Q: What does r2SCAN give for CaH2P2O7 (C2/c)?
A: The 44 component of the elastic stiffness tensor in Voigt notation is 41.5 GPa, the 55 component of the elastic stiffness tensor in Voigt notation is 42.1 GPa, the 66 component of the elastic stiffness tensor in Voigt notation is 27.3 GPa, the 15 component of the elastic stiffness tensor in Voigt notation is -37.0 GPa, the 25 component of the elastic stiffness tensor in Voigt notation is 4.1 GPa and the 35 component of the elastic stiffness tensor in Voigt notation is -7.0 GPa.

Q: What does r2SCAN+rVV10 with HSE06 band edges give for a N-on-S substitution in Cd₃TeS₂ (Fdd2, orthorhombic) (site 8a at 0 0 0.64) (remark: further charges may be stable)?
A: The number of singly occupied orbitals in the 0 charge state is 1 and the number of singly occupied orbitals in the -1 charge state is 0.00.

Q: What does r2SCAN give for TlPO₄ (Cmcm, orthorhombic)?
A: The theoretical density is 6.31 g/cm3, the ΔE vs. competing phases is -21 meV/atom and the energy of cohesion is 4.57 eV per atom.

Q: What does r2SCAN+U give for VZnO₃ (P1̄, triclinic)?
A: The NN V–O separation is 1.71 angstrom.

Q: What does r2SCAN give for Rh₃HoC (Pm3̄m, cubic)?
A: The Ho 5d contribution to N(E_F) in states per eV per Ho atom is 0.013, the Rh 4d contribution to N(E_F) in states per eV per Rh atom is 0.11 and the C 2p contribution to N(E_F) in states per eV per C atom is 0.047.

Q: What does r2SCAN give for Mn5NiPd6 (Immm)?
A: The maximum spin moment within an atomic sphere is 4.11 μ_B.

Task: estimate the r2SCAN result for CuTm₃SiS₇ (P6₃, hexagonal).
Answer: E(VB) − E(VB−1) 0.00 eV

Task: estimate the r2SCAN result for Cr3P (I-4).
Answer: avg. Bader charge (Cr) 0.51 e and avg. Bader charge (P) -1.53 e

Task: estimate the r2SCAN + SOC result for holes in CdCu₂SiTeS₃ (Cm, monoclinic) (remark: The undoped crystal's own electrons and holes change the coefficient by 10 μV/K or more up to 10¹⁸ per cm³ at 900 K, and the second set's often at heavier doping and lower temperature too. Those values hang on the gap, and on giving electrons and holes the same relaxation time. r2SCAN usually makes a gap too narrow. HSE06 gives these bands a gap of 1.70 eV).
Answer: Seebeck coefficient S at T = 900 K and doping concentration 1e+18 cm⁻³ 623 uV/K, Seebeck coefficient S at T = 900 K and doping concentration 1e+19 cm⁻³ 558 uV/K, Seebeck coefficient S at T = 900 K and doping concentration 1e+20 cm⁻³ 363 uV/K and Seebeck coefficient S at T = 900 K and doping concentration 1e+21 cm⁻³ 175 uV/K

Task: estimate the r2SCAN result for TiMnNa₂S₄ (P2/m, monoclinic) (at 300 K).
Answer: wavenumber below which vibrational modes carry 50% of the heat current 67 cm⁻¹ and wavenumber below which vibrational modes carry 90% of the heat current 185 cm⁻¹

Task: estimate the r2SCAN with HSE06 band edges result for a native Ta interstitial in TaSr₂N₃ (C2/c, monoclinic).
Answer: ZPL position for electron capture by a center of charge +5 1.85 eV, Franck–Condon relaxation energy on electron trapping by the +5 charge state 0.53 eV, mean phonon energy ħω for electron capture at q = +5 46 meV, HR factor S, lower limit (e⁻ capture, charge state +5) 11.5, classical electron capture barrier for charge state +5 0.83 eV and PL peak position for radiative electron capture by the +5 charge state 1.32 eV

Q: What does r2SCAN give for SnGaAu₆Sr₂ (Pmmn, orthorhombic)?
A: The electric field gradient V_zz at Sr is -1.83 ×10²¹ V/m², the asymmetry parameter η of the Sr EFG tensor is 0.17, the magnitude of the Sr quadrupole coupling constant is 13.5 MHz, the Sr NQR frequency ν_NQR (highest line) is 2.25 MHz, the electric field gradient V_zz at Ga is -3.10 ×10²¹ V/m² and the asymmetry parameter η of the Ga EFG tensor is 0.92.